DFT results

Sr6Te2SeI6 (C2/m) by r2SCAN+D3(BJ) -> conventional cell volume 1231 Å³, number of formula units Z 2, volume per atom 41.02 Å³
Sn2HgS3 (I4/mmm, #139) by DFT-r2SCAN -> volume of the unit cell (Z = 2) 278.4 Å³
fcc Ar by r2SCAN+D3(BJ) (remark: doubtful: two programs disagree under rVV10) -> conventional cell volume 148.5 Å³, number of atoms in the cell 4
M'-LuTaO4 by OFR2 -> cell volume V (12 atoms) 141.2 Å³